DFT results

Calculations on Na2AgCl3 (Immm) (-2% biaxial strain in the (001) plane) with r²SCAN+rVV10 yield a volume of 20.9 Å³/atom.